First-principles data

Q: What does r²SCAN give for Mg2GaSbN4 (Pmn21)?
A: The magnetic moment per formula unit is 0.00 μB.

Task: estimate the HSE06 result for tetragonal FeCo2PtN (P4/mmm).
Answer: magnetic moment per formula unit 7.03 μB

Q: What does r²SCAN give for orthorhombic Ag4Al3 (Immm)?
A: The magnetic moment per formula unit is 0.00 μB.

Task: estimate the r2SCAN+rVV10 result for rhombohedral TlLaS2 (R-3m).
Answer: magnetic moment per formula unit 0.00 μB

Task: estimate the r²SCAN result for hexagonal Zr5SnSb3 (P6_3/mcm).
Answer: magnetic moment per formula unit 0.00 μB

Q: What does r2SCAN+rVV10 give for tetragonal NiCd4Zn3Sn8Sb16 (I-4)?
A: The magnetic moment per formula unit is 0.00 μB.

Task: estimate the r2SCAN+U result for RbFe2F7 (Ima2).
Answer: magnetic moment per formula unit 0.00 μB

Q: What does PBEsol give for Ni3RhGa4 (R3)?
A: The magnetic moment per formula unit is 0.00 μB.

Task: estimate the r2SCAN+rVV10 result for rhombohedral Sc2Po3 (R-3m).
Answer: magnetic moment per formula unit 0.00 μB

Task: estimate the r²SCAN result for cubic Laves phase NaAu2.
Answer: magnetic moment per formula unit 0.00 μB

Task: estimate the r²SCAN result for tetragonal Y4HfN5 (I4/m).
Answer: magnetic moment per formula unit 0.00 μB

Q: What does r²SCAN give for triclinic Nb4O7 (P-1)?
A: The magnetic moment per formula unit is 0.00 μB.

Task: estimate the PBEsol result for CoRuTa4 (P4/mmm).
Answer: magnetic moment per formula unit 0.46 μB

Task: estimate the LDA result for trigonal CoNiCu (P3m1) (remark: other calculations of this phase find no net moment).
Answer: magnetic moment per formula unit 2.21 μB

Task: estimate the r2SCAN+rVV10 result for monoclinic Fe2Ru2Pt4Ni5 (Cm) (remark: another spin order may be lower).
Answer: magnetic moment per formula unit 14.40 μB

Q: What does r2SCAN+rVV10 give for orthorhombic Y(CN2)I (Pmmn)?
A: The magnetic moment per formula unit is 0.00 μB.

Q: What does PBE give for CrHfCN (Cm)?
A: The magnetic moment per formula unit is 0.00 μB.

Task: estimate the r²SCAN result for Co5Ga (C2/m).
Answer: magnetic moment per formula unit 8.5 μB

Q: What does r²SCAN give for hexagonal NaInN (P6_3/mmc)?
A: The magnetic moment per formula unit is 0.00 μB.

Q: What does r2SCAN+rVV10 give for orthorhombic Y4BS3 (Cmmm)?
A: The magnetic moment per formula unit is 0.00 μB.

Task: estimate the r2SCAN+rVV10 result for tetragonal Cs3CoBr5 (I4/mcm) (remark: the magnetic order is undecided).
Answer: magnetic moment per formula unit 3.00 μB

Task: estimate the r²SCAN result for rhombohedral bismuth indate (R-3).
Answer: magnetic moment per formula unit 0.00 μB

Task: estimate the vdW-DF2 result for trigonal CoPdNi (P3m1) (remark: another spin order may be lower).
Answer: magnetic moment per formula unit 2.71 μB

Task: estimate the r²SCAN result for rhombohedral ThCo3 (R-3m) (remark: the magnetic order is undecided).
Answer: magnetic moment per formula unit 0.00 μB